Computed values

TiB3 [R-3m, rhombohedral] by PBEsol → volume of the unit cell (hexagonal axes, Z = 6) 200.8 Å³
GdSc4 [I4/mmm, tetragonal] by PBEsol → unit cell volume (Z = 2) 247.7 Å³
La2Pd4Pt2In [C2/m, monoclinic] by PBEsol → unit-cell volume 349.6 Å³, number of formula units Z 2, volume per atom 19.42 Å³
LaRh2Pt3 [Cmmm, orthorhombic] by SevenNet-0 (machine-learned potential) → unit cell volume (Z = 2) 222.3 Å³, volume per atom 18.53 Å³